Simulation summary

Q: What does DFT (r2SCAN) give for orthorhombic Ca2SnGe (space group Amm2)?
A: The conventional cell volume is 220.1 Å³ and the number of formula units Z is 2.

Q: What does DFT (r2SCAN) give for monoclinic NaCuUSe4 (space group P21/m)?
A: The unit cell volume is 336.4 Å³ and the number of formula units Z is 2.

Q: What does BEEF-vdW give for LaZr2Pd2 (space group I4/mmm)?
A: The unit cell volume is 242.1 Å³ and the number of formula units Z is 2.

Task: estimate the r2SCAN+rVV10 result for rhombohedral Rb6ZnBr8 (space group R-3).
Answer: cell volume V (hexagonal axes) 1599 Å³ and number of atoms in the cell 45

Task: estimate the hybrid DFT (HSE06) result for tetragonal ThVO4 (space group I41/amd).
Answer: unit cell volume 348.0 Å³ and number of atoms in the cell 24

Task: estimate the DFT (r2SCAN) result for rhombohedral Rb3CaAsI2 (space group R3m).
Answer: unit cell volume (hexagonal axes, Z = 3) 933.7 Å³

Task: estimate the DFT (r2SCAN) result for rhombohedral CoNiH2 (space group R-3m).
Answer: conventional cell volume (hexagonal axes) 77.04 Å³ and number of atoms in the cell 12

Task: estimate the DFT (r2SCAN) result for tetragonal NbSiSb (space group P4/nmm).
Answer: unit cell volume (Z = 2) 109.7 Å³